Calculated properties

EAM (force field) predicts that Cu$_{4}$Ag$_{3}$Pt in Cm has a unit cell volume of 228.9 Å³, a number of formula units Z of 2 and a volume per atom of 14.30 Å³.

vdW-DF3-opt2 predicts that Er$_{3}$Al$_{5}$O$_{12}$ garnet has a cell volume (Z = 8) of 1715 Å³ and a volume per atom of 10.72 Å³.